First-principles data

CsGa7 in R-3m
functional: r2SCAN with spin–orbit coupling
remark: The undoped crystal's own electrons and holes change the coefficient by 10 μV/K or more up to 10²⁰ per cm³ at 300 K, up to 10²⁰ at 600 K and up to 10²⁰ at 900 K, and the second set's often at heavier doping and lower temperature too. Those values, of which some even have their sign reversed, hang on the overlap, and on giving electrons and holes the same relaxation time. r2SCAN can close a real gap. HSE06 gives these bands no gap
undoped conductivity over relaxation time (a, 300 K): 180 ×10¹⁸ per Ω m s
undoped conductivity over relaxation time (a, 600 K): 170 ×10¹⁸ per Ω m s
undoped conductivity over relaxation time (a, 900 K): 160 ×10¹⁸ per Ω m s
undoped conductivity over relaxation time (c, 300 K): 21 ×10¹⁸ per Ω m s
undoped conductivity over relaxation time (c, 600 K): 18 ×10¹⁸ per Ω m s
undoped conductivity over relaxation time (c, 900 K): 16 ×10¹⁸ per Ω m s

CdGa4P4S in R3m, No. 160
functional: r2SCAN with spin–orbit coupling
undoped conductivity over relaxation time (900 K): 9.5e-05 ×10¹⁸ per Ω m s

Ca2NbN3 in C2/c, No. 15
functional: r2SCAN with spin–orbit coupling
undoped conductivity over relaxation time (best conducting, 900 K): 0.0017 ×10¹⁸ per Ω m s
undoped conductivity over relaxation time (second, 900 K): 0.00053 ×10¹⁸ per Ω m s
undoped conductivity over relaxation time (third, 900 K): 0.00052 ×10¹⁸ per Ω m s

AgAu3S2 in R-3m, No. 166
functional: r2SCAN with spin–orbit coupling
undoped conductivity over relaxation time (a, 900 K): 0.00038 ×10¹⁸ per Ω m s
undoped conductivity over relaxation time (c, 900 K): 0.00029 ×10¹⁸ per Ω m s

SbTeI in C2/m
functional: r2SCAN with spin–orbit coupling
remark: The undoped crystal's own electrons and holes change the coefficient by 10 μV/K or more up to 10¹⁹ per cm³ at 900 K, and the second set's often at heavier doping and lower temperature too. Those values hang on the gap, and on giving electrons and holes the same relaxation time. r2SCAN usually makes a gap too narrow. HSE06 gives these bands a gap of 1.04 eV
undoped conductivity over relaxation time (600 K): 0.0027 ×10¹⁸ per Ω m s
undoped conductivity over relaxation time (900 K): 0.065 ×10¹⁸ per Ω m s

BiSiSe3 in R-3, No. 148
functional: r2SCAN with spin–orbit coupling
remark: The undoped crystal's own electrons and holes change the coefficient by 10 μV/K or more up to 10¹⁸ per cm³ at 600 K and up to 10¹⁹ at 900 K, and the second set's often at heavier doping and lower temperature too. Those values hang on the gap, and on giving electrons and holes the same relaxation time. r2SCAN usually makes a gap too narrow. HSE06 gives these bands a gap of 0.72 eV
undoped conductivity over relaxation time (a, 300 K): 3.3e-05 ×10¹⁸ per Ω m s
undoped conductivity over relaxation time (a, 600 K): 0.017 ×10¹⁸ per Ω m s
undoped conductivity over relaxation time (a, 900 K): 0.17 ×10¹⁸ per Ω m s
undoped conductivity over relaxation time (c, 300 K): 2.4e-05 ×10¹⁸ per Ω m s
undoped conductivity over relaxation time (c, 600 K): 0.011 ×10¹⁸ per Ω m s
undoped conductivity over relaxation time (c, 900 K): 0.12 ×10¹⁸ per Ω m s

sulvanite Cu3NbTe4 in P-43m, No. 215
functional: r2SCAN with spin–orbit coupling
remark: The undoped crystal's own electrons and holes change the coefficient by 10 μV/K or more up to 10¹⁸ per cm³ at 900 K, and the second set's often at heavier doping and lower temperature too. Those values hang on the gap, and on giving electrons and holes the same relaxation time. r2SCAN usually makes a gap too narrow. HSE06 gives these bands a gap of 1.41 eV
undoped conductivity over relaxation time (600 K): 0.00053 ×10¹⁸ per Ω m s
undoped conductivity over relaxation time (900 K): 0.024 ×10¹⁸ per Ω m s

Cu2ZnSiTe2Se2 in Fmm2, No. 42
functional: r2SCAN with spin–orbit coupling
remark: The undoped crystal's own electrons and holes change the coefficient by 10 μV/K or more up to 10¹⁹ per cm³ at 600 K and up to 10¹⁹ at 900 K, and the second set's often at heavier doping and lower temperature too. Those values, of which some even have their sign reversed, hang on the gap, and on giving electrons and holes the same relaxation time. r2SCAN usually makes a gap too narrow. HSE06 gives these bands a gap of 0.85 eV
undoped conductivity over relaxation time (c, 300 K): 0.0021 ×10¹⁸ per Ω m s
undoped conductivity over relaxation time (c, 600 K): 0.12 ×10¹⁸ per Ω m s
undoped conductivity over relaxation time (c, 900 K): 0.64 ×10¹⁸ per Ω m s

Zn2Ge2As3P in C2, No. 5
functional: HSE06 with spin–orbit coupling
undoped conductivity over relaxation time (best conducting, 900 K): 0.0020 ×10¹⁸ per Ω m s
undoped conductivity over relaxation time (second, 900 K): 0.0019 ×10¹⁸ per Ω m s
undoped conductivity over relaxation time (third, 900 K): 0.0019 ×10¹⁸ per Ω m s

AsTe in P-3m1, No. 164
functional: r2SCAN with spin–orbit coupling
remark: The undoped crystal's own electrons and holes change the coefficient by 10 μV/K or more up to 10¹⁹ per cm³ at 300 K, up to 10²⁰ at 600 K and up to 10²⁰ at 900 K, and the second set's often at heavier doping and lower temperature too. Those values, of which some even have their sign reversed, hang on the overlap, and on giving electrons and holes the same relaxation time. r2SCAN can close a real gap
undoped conductivity over relaxation time (300 K): 5.2 ×10¹⁸ per Ω m s
undoped conductivity over relaxation time (600 K): 12 ×10¹⁸ per Ω m s
undoped conductivity over relaxation time (900 K): 18 ×10¹⁸ per Ω m s

Ag2BeSnSe4 in I-42m, No. 121
functional: HSE06 with spin–orbit coupling
undoped conductivity over relaxation time (600 K): 0.0058 ×10¹⁸ per Ω m s
undoped conductivity over relaxation time (900 K): 0.10 ×10¹⁸ per Ω m s

BiSb3Te6 in R-3m, No. 166
functional: r2SCAN with spin–orbit coupling
remark: The undoped crystal's own electrons and holes change the coefficient by 10 μV/K or more up to 10¹⁸ per cm³ at 300 K, up to 10¹⁹ at 600 K and up to 10²⁰ at 900 K, and the second set's often at heavier doping and lower temperature too. Those values hang on the gap, and on giving electrons and holes the same relaxation time. r2SCAN usually makes a gap too narrow. HSE06 gives these bands a gap of 0.14 eV
undoped conductivity over relaxation time (300 K): 0.36 ×10¹⁸ per Ω m s
undoped conductivity over relaxation time (600 K): 3.0 ×10¹⁸ per Ω m s
undoped conductivity over relaxation time (900 K): 6.9 ×10¹⁸ per Ω m s